PBEsol run on SnSiP2 (I-42d, No. 122) finished: cell volume = 330.3 Å³, number of formula units Z = 4
PET-MAD-S 1.6 (machine-learned potential) run on Nb5MoC3N3 (P3m1, No. 156) finished: cell volume = 130.8 Å³, number of atoms in the cell = 12
r2SCAN run on YCoAl2 (Cmcm, No. 63) finished: cell volume = 282.1 Å³, number of formula units Z = 4, volume per atom = 17.63 Å³
PET-OMAD-S (machine-learned potential) run on B3AsSb2 (P3m1, No. 156) finished: cell volume = 196.7 Å³, number of formula units Z = 2
MACE-MPA-0 (machine-learned potential) run on YOH (Fddd, No. 70) finished: cell volume = 680.5 Å³, number of atoms in the cell = 48
PET-OMat-S (machine-learned potential) run on TaMoB2 (C2, No. 5) finished: cell volume = 86.93 Å³, number of formula units Z = 2
GFN1-xTB (tight binding) run on GeCSi10 (Cm) finished: cell volume (24 atoms) = 489.1 Å³
LDA run on PtPd3 (I4/mmm, No. 139) finished: cell volume = 113.8 Å³, number of formula units Z = 2
LDA run on Sc5Ag4Tl (P4/mmm, No. 123) finished: cell volume = 192.6 Å³, number of formula units Z = 1
r2SCAN run on Ca2Pd4AgSb3 (P-4m2, No. 115) finished: cell volume (10 atoms) = 218.3 Å³
Stillinger-Weber (force field) run on HgS (P6_3mc, No. 186) finished: cell volume (12 atoms) = 301.6 Å³, volume per atom = 25.13 Å³
PBEsol run on PdSb4 (Ccce, No. 68) finished: cell volume = 497.1 Å³, number of formula units Z = 4
r2SCAN+rVV10 run on Ge2IF3 (C2221) finished: cell volume (Z = 4) = 484.8 Å³
r2SCAN run on Ca5GeSi2 (I4/mcm, No. 140) finished: cell volume = 865.9 Å³, number of formula units Z = 4, volume per atom = 27.06 Å³
r2SCAN run on CrRu (Pm-3m, No. 221) finished: cell volume (Z = 1) = 26.81 Å³, volume per atom = 13.40 Å³
PBE run on Na2NbAsO6 (R32, No. 155) finished: cell volume (hexagonal axes) = 454.4 Å³, number of formula units Z = 3
HSE06 run on Li2SrP4O12 (P1, No. 1) finished: cell volume (Z = 1) = 255.0 Å³
PBE run on Ca2LuTaO6 (P4/mmm, No. 123) (remark: doubtful) finished: cell volume (Z = 1) = 138.0 Å³, volume per atom = 13.80 Å³
LDA run on Sc3Fe2Si3 (Cmcm, No. 63) finished: cell volume = 476.7 Å³, number of atoms in the cell = 32
PET-OMat-S (machine-learned potential) run on Li2MgCdN2 (R3m, No. 160) finished: cell volume (hexagonal axes) = 210.7 Å³, number of formula units Z = 3
SevenNet-l3i5 (machine-learned potential) run on Ba2BiPbS6 (C2/m, No. 12) finished: cell volume = 559.9 Å³, number of formula units Z = 2
r2SCAN run on In3N2As (I-4m2, No. 119) finished: cell volume (Z = 2) = 230.6 Å³
HISS+SOC run on Cd4SSe2Te (P-4m2, No. 115) finished: cell volume (8 atoms) = 232.1 Å³
r2SCAN+D4 run on alpha-CaF2 finished: cell volume = 160.0 Å³, number of atoms in the cell = 12
PBEsol run on LaRhNiSi2 (I-4m2, No. 119) finished: cell volume = 165.6 Å³, number of atoms in the cell = 10
r2SCANh run on SnGe3S4 (R3, No. 146) finished: cell volume (hexagonal axes) = 582.5 Å³, number of formula units Z = 3
r2SCAN run on Nb5Pd (Cmmm, No. 65) finished: cell volume = 208.9 Å³, number of formula units Z = 2, volume per atom = 17.41 Å³
HSE12s+SOC run on Au5Al3 (Cmmm, No. 65) finished: cell volume (16 atoms) = 261.3 Å³
PBE run on SnC6 (P6/mmm, No. 191) finished: cell volume = 120.6 Å³, number of formula units Z = 1, volume per atom = 17.23 Å³
vdW-DF2 run on SrAgIn (P-62m, No. 189) finished: cell volume = 276.0 Å³, number of atoms in the cell = 9
r2SCAN run on zincblende CoN finished: cell volume (Z = 4) = 76.80 Å³
r2SCAN run on Ti3Ag2Ge3 (P2_1/m, No. 11) finished: cell volume = 1314 Å³, number of formula units Z = 10